Simulation summary

Ga2CdSiO6 (space group R3) by GGA-PBEsol -> unit cell volume (hexagonal axes) 596.6 Å³, number of formula units Z 6
CdSi4P4Te (space group P21/m) by r2SCAN+rVV10 -> unit cell volume (40 atoms) 960.4 Å³, volume per atom 24.01 Å³
Y2MgSiO6 (space group P21) by r2SCAN+U -> unit cell volume (20 atoms) 246.0 Å³, volume per atom 12.30 Å³
Zr4Rh2Te13 (space group C2/m) by r2SCAN+rVV10 -> unit cell volume (Z = 2) 1123 Å³